First-principles data

Ca$_{3}$Te$_{4}$Zn (P$\bar{4}$3m, cubic); DD-r2SCANH with spin-orbit coupling; computed energy gap: 3.09 eV